{"formula": "cesium chlorochromate (CsCrO3Cl)", "sg": "Pnma", "xc": "DFT (r2SCAN)", "⟨q_Bader⟩(Cs) [e]": 0.92, "⟨q_Bader⟩(Cr) [e]": 2.09, "⟨q_Bader⟩(Cl) [e]": -0.57, "⟨q_Bader⟩(O) [e]": -0.82}
{"formula": "MgFeCl5", "sg": "C2/c", "xc": "r2SCAN+U+rVV10", "distance to the convex hull [meV/atom]": 95, "crystal density [g/cm3]": 2.37}